Ba₃Si₂As₄ [C2/c, No. 15] by r2SCAN and r2SCAN+rVV10 -> ωLO,max 447 cm^-1
cubic Ba2BiTaO6 [Fm-3m], holes by r2SCAN + SOC -> thermoelectric power at 600 K and a carrier density of 1e+18 cm⁻³ 577 uV/K, thermoelectric power at 600 K and a carrier density of 1e+19 cm⁻³ 380 uV/K, thermoelectric power at 600 K and a carrier density of 1e+20 cm⁻³ 195 uV/K, thermoelectric power at 600 K and a carrier density of 1e+21 cm⁻³ 74 uV/K
In₂AlBP₄ [Amm2, No. 38] by HSE06 -> lowest q = 0 optical phonon frequency ν_opt (minus sign if imaginary) 60.75 cm^-1
Sc₅Ge₄ [C2/m, No. 12] by r²SCAN -> volume 19.7 Å^3/atom
GaSn [Cmcm, No. 63] by r²SCAN -> energy width ΔE of the hyperbolic window 0.00 eV, interband ε2 averaged over 800–2500 nm 73
CaAuF₅ [P-1, No. 2] by r²SCAN -> elastic tensor component C11 119 GPa, elastic tensor component C12 1.5 GPa, elastic tensor component C13 11.0 GPa, elastic tensor component C22 22.1 GPa, elastic tensor component C23 18.8 GPa, elastic tensor component C33 46.0 GPa
Ca₂ZrPt₄Ge₃ [P-4m2, No. 115] by r²SCAN -> ρλ product along the least favorable axis 27.9 ×10⁻¹⁶ Ω m²
CeNd2Os2 [Immm] by GGA-PBEsol -> volume 23.2 Å^3/atom
Cs₄SrSn₃Br₁₂ [Im-3m, No. 229] by r2SCAN+rVV10 -> density of states effective mass for electrons 1.5 m0, conduction-band effective DOS at 300 K 4.8e+19 cm⁻³, energy offset of the second conduction band from the first 0.00 eV, effective mass of holes 0.23 m0, hole DOS effective mass 0.22 m0, effective valence band density of states (300 K) 2.5e+18 cm⁻³
GaAlO₃ [R32, No. 155], O vacancy (V_O), 9e (0.71, 0, 0.5) by r2SCAN with HSE06 band edges -> (2+/0) defect level above the top of the valence band 3.10 eV, (2+/0) defect level below the bottom of the conduction band 2.93 eV
LuCdPO [R-3m, No. 166] by r²SCAN -> lowest q = 0 optical phonon frequency ν_opt (minus sign if imaginary) 72.64 cm^-1
(C6H8N4)I2 [C2/m] by r2SCAN+rVV10 -> specific heat capacity at constant volume cV (T = 298 K) 0.514 J/(g K)